{"compound": "alpha-PbO", "space_group": "No. 129", "method": "r²SCAN+rVV10", "specific heat capacity at constant volume cV (T = 298 K) [kJ/(kg K)]": 0.197}